Simulation summary

tetragonal Ag3ScY2 (space group #123); DFT (r2SCAN); shortest Sc–Ag bond length 2.97 Å; shortest Y–Ag bond length 3.12 Å
Pd6ZnSb (space group P4/mmm); DFT (r2SCAN); elastic constant C11 201 GPa; elastic constant C12 147 GPa; elastic constant C13 153 GPa; elastic constant C33 193 GPa; elastic constant C44 71.4 GPa; elastic constant C66 63.1 GPa
orthorhombic PtCuO2 (space group #53), temp. 600 K; DFT (r2SCAN); intragranular κ_lat along the a axis (grain size 100 nm) 12 W/mK; lattice contribution to the thermal conductivity along b within one grain of size 100 nm 8.5 W/mK; intragrain lattice thermal conductivity along c for a grain size of 100 nm 12 W/mK
GaN channel with an In2Zn2O5 dielectric; r²SCAN with hybrid band edges (remark: a learned potential made the glass); valence band offset of GaN with respect to In2Zn2O5 0.862 eV
trigonal ScNi2Ac3O9 (space group #164); r²SCAN+U; DOS at EF with SOC 0.05 per eV per atom
Fr3GaF6 (space group Fm-3m); DFT (r2SCAN); electron effective mass 0.37 m₀
PbBi2MgTi2O9 (space group P3c1); hybrid DFT (HSE06); heat of formation -2.2 eV/atom
Pt2B (0001) (P6_3/mmc)/NdCd (110) (Pm-3m); r²SCAN+rVV10; separation work 3.49 J/m²; shortest interfacial contact distance 2.71 Å; ΔΦ (Pt2B relative to NdCd) 1.80 eV
triclinic niobium pentoxide (space group #1); DFT (r2SCAN); energy above the ground-state hull 0.0 meV per atom; cohesive energy per atom 6.75 eV/atom; density ρ 4.46 g cm⁻³; vs expt.: Nb2O5 (phase not stated): cohesive energy = 6.79 eV per atom, density = 4.47 g/cm³
Nb2GaAl3 (space group R-3m), at 6 GPa; BEEF-vdW; atomic volume 15 Å3/atom
tetragonal Mn5V4Zr (space group #123); DFT (r2SCAN); absorption cross section per unit volume of a small sphere in water from 400 to 700 nm 11 μm²/μm³; absorption cross section per unit volume of a small sphere in water from 700 to 1350 nm 5.8 μm²/μm³
cubic GaPtTa (space group #216); DFT-PBEsol; lowest optical phonon frequency at Γ (imaginary shown as negative) 174.1 cm⁻¹; refractive index difference ne − no 0.000
orthorhombic FeYBa2O5 (space group #36); r²SCAN+U; elastic constant C11 190 GPa; elastic constant C12 58.2 GPa; elastic constant C13 41.6 GPa; elastic constant C22 94.8 GPa; elastic constant C23 67.9 GPa; elastic constant C33 82.0 GPa
rhombohedral HgHf2C (space group #166); DFT (r2SCAN); atomic volume 17 Å3/atom
orthorhombic BaP10 (space group #36); DFT (r2SCAN) (remark: signs depend on the cell's orientation); linear electro-optic coefficient r33 -1.23 pm/V; linear electro-optic coefficient r42 0.80 pm/V; linear electro-optic coefficient r13 -0.59 pm/V; linear electro-optic coefficient r23 0.24 pm/V; linear electro-optic coefficient r51 0.03 pm/V
K6OBr2Cl2 (space group C2/m); r²SCAN+rVV10 shifted to the HSE06 gap; long-wavelength refractive index 1.55; ε∞ 2.41; refractive index at a wavelength of 589 nm 1.58; long-wavelength Δn 0.009; optical birefringence at 589 nm 0.017; Abbe number 20
orthorhombic SnLi2Se3 (space group #36); r²SCAN+rVV10; heat of formation -0.9 eV/atom
orthorhombic HfSiC2 (space group #26); DFT (r2SCAN) (remark: doubtful); electron effective mass 0.75 m₀
AuAsO4 (space group C2/c); DFT (r2SCAN); % change in a per 1% change in cell volume -0.12; per cent change in b-axis length for a unit-cell volume change of 1 per cent 1.29; per cent change in c-axis length for a unit-cell volume change of 1 per cent -0.13
Ruddlesden-Popper Fe2Sr3O6(101) slab (space group #139), top layer FeO, then O, from the bulk band edges; hybrid DFT (HSE06); surface ionization potential 5.3 eV
Zr4PdSi (space group P4/mcc); DFT (r2SCAN); electron occupation of the 4d subshell per zirconium atom 3.0; centre of gravity of the occupied Zr 4d states with respect to the Fermi energy -1.55 eV; electron occupation of the 4d subshell per palladium atom 9.2; centre of gravity of the occupied Pd 4d states with respect to the Fermi energy -3.94 eV; electron occupation of the 3p subshell per silicon atom 3.0; centre of gravity of the occupied Si 3p states with respect to the Fermi energy -3.00 eV
zincblende SiGe; hybrid DFT (HSE06); atomic volume 21 Å3/atom
orthorhombic Cs5SiP3 (space group #62); r²SCAN+rVV10; electric field gradient (EFG) Vzz at silicon nuclei 6.12 ×10²¹ V/m²; quadrupole asymmetry parameter for silicon 0.08
VNiPt2 (space group I4/mmm); DFT (r2SCAN); interband part of Im ε(ω) at a photon energy of 0.5 eV 69; interband part of Im ε(ω) at a photon energy of 0.75 eV 63; interband part of Im ε(ω) at a photon energy of 1 eV 57; interband part of Im ε(ω) at a photon energy of 1.25 eV 51; interband part of Im ε(ω) at a photon energy of 1.5 eV 40; interband part of Im ε(ω) at a photon energy of 2 eV 41